Calculated properties

Y₂Au₃Al₆ (P-62m, no. 189)
functional: r²SCAN
bare plasma frequency ωpl: 3.86 eV
root mean square (RMS) electron velocity on the Fermi surface: 4.77 ×10⁵ m/s
bulk resistivity × electron mean free path: 17.5 ×10⁻¹⁶ Ω m²
minimum plasma frequency: 3.36 eV
largest principal value of ωp: 4.72 eV
product of resistivity and electron mean free path along the most favourable axis: 10.5 ×10⁻¹⁶ Ω m²

Bi3AsS6 (Cmc21), Sb substituting for Bi (site 1 of 2), 16.7% Sb
functional: HSE
remark: doubtful: the cells may differ in a second way, such as a distortion that only some of them made, so their differences needn't come from the stated change
computed largest energy gap near the Fermi level: 1.987 eV
computed highest occupied to lowest unoccupied eigenvalue gap: 1.987 eV